{"formula": "PtCu2Au8", "sg": "C2/m, No. 12", "xc": "r²SCAN", "modulus of rigidity [GPa]": 25.7, "Young's modulus E [GPa]": 73.2, "Poisson ratio (ν)": 0.43, "ρ_calc [g/cc]": 17.6, "bulk modulus [GPa]": 164, "universal anisotropy factor A_U": 1.5}
{"formula": "Ni2AgSn4", "sg": "R-3m, No. 166", "xc": "r²SCAN", "modulus of rigidity [GPa]": 42.4, "Young's modulus E [GPa]": 110, "Poisson ratio (ν)": 0.30, "ρ_calc [g/cc]": 8.37, "bulk modulus [GPa]": 90.7, "universal anisotropy factor A_U": 0.22}
{"formula": "Sr3Ni4Zn4", "sg": "I-43m, No. 217", "xc": "r²SCAN", "modulus of rigidity [GPa]": 30, "Young's modulus E [GPa]": 80}
{"formula": "Ru2AuZn9", "sg": "P4/mmm, No. 123", "xc": "r²SCAN", "modulus of rigidity [GPa]": 47.3, "Young's modulus E [GPa]": 127, "Poisson ratio (ν)": 0.35, "ρ_calc [g/cc]": 9.82, "bulk modulus [GPa]": 139, "universal anisotropy factor A_U": 1.4}
{"formula": "triiron aluminide", "sg": "Pm-3n, No. 223", "xc": "r²SCAN", "modulus of rigidity [GPa]": 43}
{"formula": "Zn8TeSe2S5", "sg": "I-4", "xc": "r²SCAN", "modulus of rigidity [GPa]": 33, "Young's modulus E [GPa]": 85}
{"formula": "Zr2Pd9Ag", "sg": "P4/mmm", "xc": "r²SCAN", "modulus of rigidity [GPa]": 66.0, "Young's modulus E [GPa]": 175, "Poisson ratio (ν)": 0.33, "ρ_calc [g/cc]": 10.9, "bulk modulus [GPa]": 170, "universal anisotropy factor A_U": 0.74}
{"formula": "BaPdInGe2", "sg": "I4mm, No. 107", "xc": "r²SCAN", "modulus of rigidity [GPa]": 31.8, "Young's modulus E [GPa]": 82.4, "Poisson ratio (ν)": 0.30, "ρ_calc [g/cc]": 7.07, "bulk modulus [GPa]": 67.8, "universal anisotropy factor A_U": 0.08}
{"formula": "AgGaTeSe", "sg": "I212121, No. 24", "xc": "r2SCAN+rVV10", "modulus of rigidity [GPa]": 15.7, "Young's modulus E [GPa]": 42.8, "Poisson ratio (ν)": 0.36, "ρ_calc [g/cc]": 5.86, "bulk modulus [GPa]": 52.2, "universal anisotropy factor A_U": 0.66}
{"formula": "Lu4PdGa12", "sg": "Im-3m, No. 229", "xc": "r²SCAN", "modulus of rigidity [GPa]": 57.8, "Young's modulus E [GPa]": 143, "Poisson ratio (ν)": 0.24, "ρ_calc [g/cc]": 9.02, "bulk modulus [GPa]": 90.5, "universal anisotropy factor A_U": 0.00}
{"formula": "MnFe3Te4", "sg": "Cm, No. 8", "xc": "r²SCAN", "modulus of rigidity [GPa]": 15.4, "Young's modulus E [GPa]": 38.8, "Poisson ratio (ν)": 0.26, "ρ_calc [g/cc]": 5.62, "bulk modulus [GPa]": 27.0, "universal anisotropy factor A_U": 0.18}
{"formula": "In5Bi3", "sg": "I4/mcm, No. 140", "xc": "r2SCAN+rVV10", "modulus of rigidity [GPa]": 7.7, "Young's modulus E [GPa]": 22.0, "Poisson ratio (ν)": 0.42, "ρ_calc [g/cc]": 8.85, "bulk modulus [GPa]": 47.6, "universal anisotropy factor A_U": 2.0}